Computed values

## HoWC2 (Pnma)
r2SCAN results
shear modulus: 127 GPa
Young's modulus: 320 GPa

## NaGd4H3Br8 (Pm)
r2SCAN results
formation energy: -1.69 eV/atom